At the r²SCAN level, chalcopyrite ZnGeP2 shows a unit cell volume (Z = 4) of 318.4 Å³ and a volume per atom of 19.90 Å³.
At the SevenNet-l3i5 (machine-learned potential) level, RuVCN in P63mc shows a cell volume (Z = 2) of 77.50 Å³.
According to r²SCAN, orthorhombic BaSO4 in Pnma, #62 has a unit cell volume (Z = 4) of 348.2 Å³.
According to MACE-MPA-0 (machine-learned potential), tetragonal MoCrO6 in P4mm, #99 has a volume of the unit cell (Z = 1) of 131.6 Å³ and a volume per atom of 16.45 Å³.
According to rVV10, monoclinic PbSbO2F in P2_1/m, #11 has a unit cell volume of 184.7 Å³ and a number of atoms in the cell of 10.
According to B1WC, trigonal ordered Hg0.25Zn0.75Se0.25Te0.75 in P3m1, #156 has a unit-cell volume (8 atoms) of 223.0 Å³.
According to PBEsol, tetragonal SnTiBa2Se6 in P4/mmm, #123 has a unit cell volume of 273.5 Å³ and a number of atoms in the cell of 10.
According to PBEsol, trigonal BiSrSbO6 in P312, #149 has a unit cell volume (Z = 1) of 137.1 Å³.
According to PET-OMAD-S (machine-learned potential), monoclinic LuY2Na3S6 in C2/m, #12 has a unit cell volume of 523.5 Å³ and a number of formula units Z of 2.
At the MACE-MPA-0 (machine-learned potential) level, Ta2TiNbV2C4 in Pm shows a cell volume (Z = 1) of 118.9 Å³.
At the PBEsol level, orthorhombic SnNi4Lu in Cmmm, #65 shows a unit-cell volume (12 atoms) of 173.5 Å³.
At the r²SCAN level, monoclinic Si13As9 in P2/m, #10 shows a unit cell volume (Z = 2) of 1120 Å³.
According to SCAN+rVV10, monoclinic ZrInCuSe3 in P2_1/m, #11 has a cell volume V (12 atoms) of 287.4 Å³.
At the PBEsol level, MoTa4NbC6 in P3m1 shows a unit cell volume of 129.8 Å³, a number of formula units Z of 1 and a volume per atom of 10.82 Å³.
At the PET-OMat-S (machine-learned potential) level, PdPt3Hg2Te6 in P-3m1 shows a cell volume V of 306.1 Å³ and a number of atoms in the cell of 12.
According to PBE0, monoclinic CsHS3 in P2_1, #4 has a cell volume (Z = 2) of 294.6 Å³.
According to HSE06, orthorhombic ZrMnCu2S4 in Fmm2, #42 has a unit cell volume (32 atoms) of 668.6 Å³.
At the r²SCAN level, Heusler AlHfPd2 in Fm-3m, #225 shows a cell volume V (16 atoms) of 260.5 Å³.
At the r²SCAN level, tetragonal Pd40IrMg8Sb7 in I4/mmm, #139 shows a cell volume of 1880 Å³, a number of atoms in the cell of 112 and a volume per atom of 16.79 Å³.
At the r²SCAN level, Hf4CoNi3Si4 in Pm shows a volume of the unit cell of 172.0 Å³ and a number of atoms in the cell of 12.
At the r2SCAN+U level, monoclinic CrTlP2O7 in P2_1/c, #14 shows a volume of the unit cell (44 atoms) of 587.4 Å³ and a volume per atom of 13.35 Å³.
At the r2SCAN+rVV10 level, monoclinic TiS3 in P2_1/m, #11 shows a cell volume V (8 atoms) of 148.6 Å³.
According to optPBE-vdW, hexagonal Ga3Ru2Ti3 in P-62m, #189 has a cell volume (8 atoms) of 127.7 Å³.
According to HSE06+D3(BJ), C16H22O8 in P-1 has a unit cell volume of 422.1 Å³ and a number of formula units Z of 1.